First-principles data

F4̄3m gallium antimonide (110) on a Fd3̄m zinc rhodium oxide (110) substrate by r2SCAN+rVV10 with HSE06 band edges → valence band step from the substrate to the film 1.42 eV, conduction band step from the substrate to the film -0.90 eV